r2SCAN+rVV10 run on BiScS2 (P1, #1), at 300 K finished: median mean free path of heat carriers = 7.0 nm, median velocity of the phonons responsible for heat conduction = 2.4 km/s, median relaxation time of heat-carrying phonons = 2.8 ps